DFT results

Compound	Method	Remark	Result
monoclinic Al2O3 (100) covered by NbB2 (10-11)	r2SCAN+rVV10	this method failed a lab check: work of separation	work of separation 0.746 J/m²
ZrSiS (001) covered by Cu (100), coincidence cell 2	r2SCAN+rVV10	-	work of separation 1.44 J/m²; shortest distance across 2.20 Å; contact potential -0.242 eV
Au(001) on CoSi(110) (FeSi structure)	r2SCAN+rVV10	-	work of separation 2.54 J/m²; work of adhesion (at most twice the metal's surface energy) 2.54 J/m²; contact angle 34 degrees; spacing 1.63 Å
MgO (100) covered by Mo3B2 (201)	r2SCAN+rVV10	this method failed a lab check: work of separation	work of separation 0.85 J/m²